{"compound": "CsCl-type YIn", "method": "r²SCAN", "one-dimensional rms displacement of Y atoms at 298 K [angstrom]": 0.109, "one-dimensional rms displacement of In atoms at 298 K [angstrom]": 0.120}
{"compound": "Ca₂ZnSb₂", "space_group": "Ibam, #72", "method": "r2SCAN+rVV10", "one-dimensional rms displacement of Ca atoms at 298 K [angstrom]": 0.118, "one-dimensional rms displacement of Zn atoms at 298 K [angstrom]": 0.112, "one-dimensional rms displacement of Sb atoms at 298 K [angstrom]": 0.104}
{"compound": "Ac₂SiI₂", "space_group": "R3̄m, #166", "method": "r2SCAN+rVV10", "one-dimensional rms displacement of Ac atoms at 298 K [angstrom]": 0.097, "one-dimensional rms displacement of Si atoms at 298 K [angstrom]": 0.099, "one-dimensional rms displacement of I atoms at 298 K [angstrom]": 0.126}
{"compound": "HgIn", "space_group": "R-3m", "method": "r²SCAN", "one-dimensional rms displacement of Hg atoms at 298 K [angstrom]": 0.209, "one-dimensional rms displacement of In atoms at 298 K [angstrom]": 0.217}
{"compound": "Li₄Sm₃Ge₄", "space_group": "Immm, #71", "method": "r²SCAN", "one-dimensional rms displacement of Li atoms at 298 K [angstrom]": 0.112, "one-dimensional rms displacement of Sm atoms at 298 K [angstrom]": 0.082, "one-dimensional rms displacement of Ge atoms at 298 K [angstrom]": 0.087}
{"compound": "Ba₃SbBO₃", "space_group": "P6₃/mmc, #194", "method": "r2SCAN+rVV10", "one-dimensional rms displacement of Ba atoms at 298 K [angstrom]": 0.100, "one-dimensional rms displacement of Sb atoms at 298 K [angstrom]": 0.102, "one-dimensional rms displacement of B atoms at 298 K [angstrom]": 0.088, "one-dimensional rms displacement of O atoms at 298 K [angstrom]": 0.105}
{"compound": "Sr₂YRuO₆ (strontium yttrium ruthenate)", "space_group": "P2₁/c, #14", "method": "r²SCAN", "one-dimensional rms displacement of Sr atoms at 298 K [angstrom]": 0.088, "one-dimensional rms displacement of Y atoms at 298 K [angstrom]": 0.062, "one-dimensional rms displacement of Ru atoms at 298 K [angstrom]": 0.053, "one-dimensional rms displacement of O atoms at 298 K [angstrom]": 0.090}
{"compound": "IrSbS", "space_group": "Pca21", "method": "r²SCAN", "one-dimensional rms displacement of Ir atoms at 298 K [angstrom]": 0.052, "one-dimensional rms displacement of Sb atoms at 298 K [angstrom]": 0.056, "one-dimensional rms displacement of S atoms at 298 K [angstrom]": 0.062}
{"compound": "CeRhAs", "space_group": "Pnma, #62", "method": "r²SCAN", "one-dimensional rms displacement of Ce atoms at 298 K [angstrom]": 0.091, "one-dimensional rms displacement of Rh atoms at 298 K [angstrom]": 0.118, "one-dimensional rms displacement of As atoms at 298 K [angstrom]": 0.103}
{"compound": "HfOS", "space_group": "P213", "method": "r²SCAN", "one-dimensional rms displacement of Hf atoms at 298 K [angstrom]": 0.062, "one-dimensional rms displacement of O atoms at 298 K [angstrom]": 0.075, "one-dimensional rms displacement of S atoms at 298 K [angstrom]": 0.070}
{"compound": "SrIn₂S₄ (strontium indium sulfide)", "space_group": "Cccm, #66", "method": "r2SCAN+rVV10", "one-dimensional rms displacement of Sr atoms at 298 K [angstrom]": 0.115, "one-dimensional rms displacement of In atoms at 298 K [angstrom]": 0.114, "one-dimensional rms displacement of S atoms at 298 K [angstrom]": 0.111}
{"compound": "Co₃MnSe₄", "space_group": "P4̄3m, #215", "method": "r²SCAN", "one-dimensional rms displacement of Co atoms at 298 K [angstrom]": 0.109, "one-dimensional rms displacement of Mn atoms at 298 K [angstrom]": 0.096, "one-dimensional rms displacement of Se atoms at 298 K [angstrom]": 0.104}
{"compound": "Ba5(BO3)3F", "space_group": "Pnma", "method": "r²SCAN", "one-dimensional rms displacement of Ba atoms at 298 K [angstrom]": 0.099, "one-dimensional rms displacement of B atoms at 298 K [angstrom]": 0.093, "one-dimensional rms displacement of O atoms at 298 K [angstrom]": 0.117, "one-dimensional rms displacement of F atoms at 298 K [angstrom]": 0.144}
{"compound": "K₆InTe₄Cl", "space_group": "P6₃mc, #186", "method": "r2SCAN+rVV10", "one-dimensional rms displacement of K atoms at 298 K [angstrom]": 0.175, "one-dimensional rms displacement of In atoms at 298 K [angstrom]": 0.130, "one-dimensional rms displacement of Te atoms at 298 K [angstrom]": 0.158, "one-dimensional rms displacement of Cl atoms at 298 K [angstrom]": 0.160}
{"compound": "CuGeO₃ (copper germanate)", "space_group": "C2/m, #12", "method": "r2SCAN+rVV10", "one-dimensional rms displacement of Cu atoms at 298 K [angstrom]": 0.082, "one-dimensional rms displacement of Ge atoms at 298 K [angstrom]": 0.075, "one-dimensional rms displacement of O atoms at 298 K [angstrom]": 0.088}
{"compound": "BiCrTeO₆", "space_group": "P3̄1c, #163", "method": "r2SCAN+U", "one-dimensional rms displacement of Bi atoms at 298 K [angstrom]": 0.076, "one-dimensional rms displacement of Cr atoms at 298 K [angstrom]": 0.062, "one-dimensional rms displacement of Te atoms at 298 K [angstrom]": 0.057, "one-dimensional rms displacement of O atoms at 298 K [angstrom]": 0.082}
{"compound": "Sr₂MgRhO₆", "space_group": "I4/m, #87", "method": "r²SCAN", "one-dimensional rms displacement of Sr atoms at 298 K [angstrom]": 0.086, "one-dimensional rms displacement of Mg atoms at 298 K [angstrom]": 0.067, "one-dimensional rms displacement of Rh atoms at 298 K [angstrom]": 0.054, "one-dimensional rms displacement of O atoms at 298 K [angstrom]": 0.097}
{"compound": "RbMgScCl₆", "space_group": "P3̄1c, #163", "method": "r2SCAN+rVV10", "one-dimensional rms displacement of Rb atoms at 298 K [angstrom]": 0.174, "one-dimensional rms displacement of Mg atoms at 298 K [angstrom]": 0.159, "one-dimensional rms displacement of Sc atoms at 298 K [angstrom]": 0.153, "one-dimensional rms displacement of Cl atoms at 298 K [angstrom]": 0.195}
{"compound": "Y₄MnOSe₆", "space_group": "P6₃mc, #186", "method": "r²SCAN", "one-dimensional rms displacement of Y atoms at 298 K [angstrom]": 0.123, "one-dimensional rms displacement of Mn atoms at 298 K [angstrom]": 0.111, "one-dimensional rms displacement of O atoms at 298 K [angstrom]": 0.087, "one-dimensional rms displacement of Se atoms at 298 K [angstrom]": 0.105}
{"compound": "Rb₂Al₂Sb₃", "space_group": "C2/m, #12", "method": "r2SCAN+rVV10", "one-dimensional rms displacement of Rb atoms at 298 K [angstrom]": 0.157, "one-dimensional rms displacement of Al atoms at 298 K [angstrom]": 0.127, "one-dimensional rms displacement of Sb atoms at 298 K [angstrom]": 0.133}
{"compound": "K₆MnS₄", "space_group": "P6₃mc, #186", "method": "r2SCAN+rVV10", "one-dimensional rms displacement of K atoms at 298 K [angstrom]": 0.150, "one-dimensional rms displacement of Mn atoms at 298 K [angstrom]": 0.114, "one-dimensional rms displacement of S atoms at 298 K [angstrom]": 0.127}
{"compound": "FrYbCl₃", "space_group": "Pm3̄m, #221", "method": "r2SCAN+rVV10", "one-dimensional rms displacement of Fr atoms at 298 K [angstrom]": 0.158, "one-dimensional rms displacement of Yb atoms at 298 K [angstrom]": 0.102, "one-dimensional rms displacement of Cl atoms at 298 K [angstrom]": 0.167}
{"compound": "Tb(HCO₂)₃ (terbium formate)", "space_group": "R3m, #160", "method": "r²SCAN", "one-dimensional rms displacement of Tb atoms at 298 K [angstrom]": 0.072, "one-dimensional rms displacement of H atoms at 298 K [angstrom]": 0.197, "one-dimensional rms displacement of C atoms at 298 K [angstrom]": 0.101, "one-dimensional rms displacement of O atoms at 298 K [angstrom]": 0.107}
{"compound": "CaMg₆ZnO₈", "space_group": "P4/mmm, #123", "method": "r²SCAN", "one-dimensional rms displacement of Ca atoms at 298 K [angstrom]": 0.057, "one-dimensional rms displacement of Mg atoms at 298 K [angstrom]": 0.069, "one-dimensional rms displacement of Zn atoms at 298 K [angstrom]": 0.073, "one-dimensional rms displacement of O atoms at 298 K [angstrom]": 0.071}
{"compound": "Ca₃(BH₄)₃(BO₃) (calcium borohydride borate)", "space_group": "Cmc2₁, #36", "method": "r²SCAN", "one-dimensional rms displacement of Ca atoms at 298 K [angstrom]": 0.111, "one-dimensional rms displacement of H atoms at 298 K [angstrom]": 0.198, "one-dimensional rms displacement of B atoms at 298 K [angstrom]": 0.115, "one-dimensional rms displacement of O atoms at 298 K [angstrom]": 0.101}
{"compound": "perovskite rubidium cobalt fluoride", "method": "r2SCAN+U", "one-dimensional rms displacement of Rb atoms at 298 K [angstrom]": 0.101, "one-dimensional rms displacement of Co atoms at 298 K [angstrom]": 0.073, "one-dimensional rms displacement of F atoms at 298 K [angstrom]": 0.105}
{"compound": "PdRhO₂ delafossite", "method": "r²SCAN", "one-dimensional rms displacement of Pd atoms at 298 K [angstrom]": 0.077, "one-dimensional rms displacement of Rh atoms at 298 K [angstrom]": 0.054, "one-dimensional rms displacement of O atoms at 298 K [angstrom]": 0.067}
{"compound": "Mg2Al4Si5O18", "space_group": "Cccm", "method": "r²SCAN", "one-dimensional rms displacement of Mg atoms at 298 K [angstrom]": 0.076, "one-dimensional rms displacement of Al atoms at 298 K [angstrom]": 0.070, "one-dimensional rms displacement of Si atoms at 298 K [angstrom]": 0.065, "one-dimensional rms displacement of O atoms at 298 K [angstrom]": 0.091}
{"compound": "β-PrZnPO", "space_group": "R-3m", "method": "r²SCAN", "one-dimensional rms displacement of Pr atoms at 298 K [angstrom]": 0.069, "one-dimensional rms displacement of Zn atoms at 298 K [angstrom]": 0.094, "one-dimensional rms displacement of P atoms at 298 K [angstrom]": 0.078, "one-dimensional rms displacement of O atoms at 298 K [angstrom]": 0.080}
{"compound": "wurtzite cadmium telluride", "method": "r2SCAN+rVV10", "one-dimensional rms displacement of Cd atoms at 298 K [angstrom]": 0.159, "one-dimensional rms displacement of Te atoms at 298 K [angstrom]": 0.137}
{"compound": "Ba3Cu2O4F2", "space_group": "I4/mmm", "method": "r²SCAN", "one-dimensional rms displacement of Ba atoms at 298 K [angstrom]": 0.082, "one-dimensional rms displacement of Cu atoms at 298 K [angstrom]": 0.074, "one-dimensional rms displacement of O atoms at 298 K [angstrom]": 0.092, "one-dimensional rms displacement of F atoms at 298 K [angstrom]": 0.132}
{"compound": "TaS₂ (tantalum disulfide)", "space_group": "R3̄m, #166", "method": "r2SCAN+rVV10", "one-dimensional rms displacement of Ta atoms at 298 K [angstrom]": 0.077, "one-dimensional rms displacement of S atoms at 298 K [angstrom]": 0.077}